Calculated properties

Formula, Symmetry, Functional, Current spin polarisation P [%]
K3Pu3SnS8, R-3m, r2SCAN+rVV10, -50
LaO8Rh4, R-3m, r2SCAN, -99
Ba2MnPuSe5, Cmc2_1, r2SCAN+rVV10, 100
Rb3NaU2Se6, C2/m, r2SCAN+rVV10, 100